First-principles data

When Pr on La's site in SrLaAsSe in R3m (in the growth that favours it most) is calculated with r2SCAN+rVV10 with HSE06 band edges, the defect formation energy at mid-gap is 0.10 eV.

We ran HSE06 + SOC on the InxGa1−xAs (x = 0.8125)/In0.1875Al0.8125As0.4375Sb0.5625 interface, (001) orientation, at the in-plane lattice constant of In0.75Al0.25As and found that its conduction band discontinuity ΔEc (positive if higher in the second layer) is 1.18 eV, its valence band discontinuity ΔEv (positive if higher in the first layer) is -0.0780 eV, its calculated bandgap of the first layer is 0.406 eV and its calculated bandgap of the second layer is 1.51 eV.

We ran r²SCAN on LiPbYF6 in P-31c and found that its energy above the convex hull is 116 meV atom⁻¹, its cohesive energy is 4.99 eV/atom, its density ρ is 4.97 g cm⁻³ and its formation energy E_f calculated with spin–orbit coupling (SOC) is -3.411 eV/atom.

We ran r2SCAN+U on Li4V3OF11 in P1 and found that its rigidity modulus is 36 GPa and its elastic modulus is 91 GPa.